Calculated properties

r2SCAN predicts that C₂GeNTa₄ (P-6m2, hexagonal) has a resistivity × MFP, worst axis of 19.8 ×10⁻¹⁶ Ω m².
r2SCAN gives As₂PPt₄Sr₂ (I-4m2, tetragonal) a resistivity × MFP, worst axis of 66.4 ×10⁻¹⁶ Ω m².
r2SCAN predicts that AsFeTa (Pnma, orthorhombic) has a resistivity × MFP, worst axis of 38.4 ×10⁻¹⁶ Ω m².
r2SCAN gives Au₃Y₂Zn (Fmmm, orthorhombic) a resistivity × MFP, worst axis of 16.1 ×10⁻¹⁶ Ω m².
r2SCAN gives ordered ZnGa₂.₂₅Al₂.₇₅ (Cmmm, orthorhombic) a resistivity × MFP, worst axis of 10.9 ×10⁻¹⁶ Ω m².
r2SCAN gives Ag₄LaMg₂Y (R-3m, rhombohedral) a resistivity × MFP, worst axis of 16.2 ×10⁻¹⁶ Ω m².
r2SCAN gives Ag₉Mg₂Sr (R-3m, rhombohedral) a resistivity × MFP, worst axis of 18.0 ×10⁻¹⁶ Ω m².
r2SCAN gives In₆MgSn (P4/mmm, tetragonal) a resistivity × MFP, worst axis of 9.24 ×10⁻¹⁶ Ω m².